Crystal, Space group, System, Functional, Remark, ΔEf [eV/atom], observed
Mn2Co2PtNi3, C2/m, -, PET-OMat-S (machine-learned potential), not the ground state, -0.1, -
EuO4V, I41/amd, -, r2SCAN, -, -3.0, -
AsIrTe, P213, -, r2SCAN+rVV10, -, -0.5, -
AcLa3Rb4Te8, R-3m, -, r2SCAN+rVV10, -, -1.7, -
AcInO3, Pnma, -, r2SCAN, -, -2.8, -
BaTiS3, P4mm, -, AM05, -, -1.6, -
CsSScSe2Zn, Cmcm, -, r2SCAN, -, -1.6, -
NiO7P2, P-1, -, r2SCAN+U, -, -1.8, -
Ag8Bi2InSb, P-4m2, 2:2 superlattice, r2SCAN+D3(BJ)-ATM, -, 0.1, -
Au2GaIn3Ti2, Fmmm, -, HSE06, -, -0.3, -
AlBCdS4, I-4, -, r2SCAN+rVV10, -, -0.8, -
La2P3Pd2Pt2, I-4m2, -, HSE06, -, -1.4, -
InNi3Sn5, P6/mmm, -, r2SCAN, -, 0.0, -
Er3Li4S8Tm, R-3m, -, r2SCAN, -, -2.1, -
Ca7Bi3O2, I4/mmm, -, HSE06, -, -1.6, -
Bi2Sn6Se9, Cmcm, -, r2SCAN+rVV10, -, -0.4, -
NiAu2(CN)8·8H2O, P-1, -, r2SCAN+rVV10, -, -0.4, -
Hf2RhRu, P4/mmm, -, MACE-MPA-0 (machine-learned potential), -, -0.8, -
CoGePtSi, Pmc21, -, LDA, -, -0.6, -
NbNiCu, P-6m2, -, r2SCAN, -, -0.1, -
S2Y, C2/m, -, r2SCAN, -, -2.0, -
Ba2NaNpO6, C2/m, -, r2SCAN, -, -2.9, -
PbSiO3, P2/c, -, BLYP, -, -2.3, formation enthalpy -273.83 kcal/mol (alamosite)
Ba2NiZn, R3m, -, r2SCAN, -, -0.1, -
Si3Ge2Sn, Cm, -, rSCAN, doubtful: it includes the strain energy of another functional's geometry, 0.1, -
Ru2Sc3Y, P4/mmm, -, r2SCAN, -, -0.4, -
Al4AuY2Zn3, P-4m2, -, r2SCAN, -, -0.5, -
In2Ni3Sb, Immm, -, LDA, -, -0.2, -
Br3Ca6NP2, C2/m, -, r2SCAN+rVV10, -, -1.7, -
C4MoNbTi2, P4mm, -, LDA, doubtful: it includes the strain energy of another functional's geometry, -0.7, -
AlN4Y3, R3m, -, r2SCAN+D3(BJ), -, -1.5, -
Al3B3BaO10, P213, -, r2SCAN, -, -3.0, -